Simulation summary

Q: What does the study of a defect (r²SCAN+rVV10, against HSE06's band edges) give for an O interstitial (O_i) in Cd5TeSe4 (#156)?
A: The ΔH_f of the defect at E_F = E_VBM + E_g/2 in its most favorable growth limit is 1.53 eV and the midgap interstitial formation energy E_form relative to the elemental phase is -0.28 eV.

Q: What does the study of a defect (r²SCAN, against HSE06's band edges) give for an Al interstitial (Al_i) in CdCu2GeTe2S2 (#5)?
A: The ΔH_f of the defect at E_F = E_VBM + E_g/2 in its most favorable growth limit is 3.20 eV and the midgap interstitial formation energy E_form relative to the elemental phase is 0.94 eV.

Q: What does the study of a defect (r²SCAN, against HSE06's band edges) give for a Mg self-interstitial (Mg_i) in Mg2BaO3 (#71)?
A: The ΔH_f of the defect at E_F = E_VBM + E_g/2 in its most favorable growth limit is 2.66 eV and the midgap interstitial formation energy E_form relative to the elemental phase is 2.18 eV.

Task: estimate the the study of a defect (r²SCAN+rVV10, against HSE06's band edges) result for a H interstitial (H_i) in ZrPbI6 (#163).
Answer: ΔH_f of the defect at E_F = E_VBM + E_g/2 in its most favorable growth limit 1.74 eV and formation energy of interstitial H⁺ with the Fermi level at the valence band maximum 0.45 eV

Task: estimate the the study of a defect (r²SCAN, against HSE06's band edges) result for Rh on Sn's site in Ti2Sn3O10 (Cmm2).
Answer: ΔH_f of the defect at E_F = E_VBM + E_g/2 in its most favorable growth limit 0.44 eV

Q: What does the study of a defect (r²SCAN, against HSE06's band edges) give for a Zn substitutional on Al (Zn_Al) in AlGa3P4 (#121)?
A: The ΔH_f of the defect at E_F = E_VBM + E_g/2 in its most favorable growth limit is -0.03 eV.

Task: estimate the the study of a defect (r²SCAN+rVV10, against HSE06's band edges) result for a H interstitial (H_i) in π-SnSe (#198).
Answer: ΔH_f of the defect at E_F = E_VBM + E_g/2 in its most favorable growth limit 1.53 eV

Task: estimate the the study of a defect (r²SCAN, against HSE06's band edges) result for interstitial S in SnSi2O6 (C2/c).
Answer: ΔH_f of the defect at E_F = E_VBM + E_g/2 in its most favorable growth limit 3.94 eV and midgap interstitial formation energy E_form relative to the elemental phase 3.94 eV

Q: What does the study of a defect (r²SCAN, against HSE06's band edges, with one trapped carrier's self-interaction removed) give for Mg on Sc's site in Sr3Sc4O9 (R3)?
A: The ΔH_f of the defect at E_F = E_VBM + E_g/2 in its most favorable growth limit is -0.61 eV.

Q: What does the study of a defect (r²SCAN+rVV10, against HSE06's band edges) give for a Li interstitial (Li_i) in SnZnCu2Te2Se2 (#5)?
A: The ΔH_f of the defect at E_F = E_VBM + E_g/2 in its most favorable growth limit is 0.81 eV and the midgap interstitial formation energy E_form relative to the elemental phase is -1.05 eV.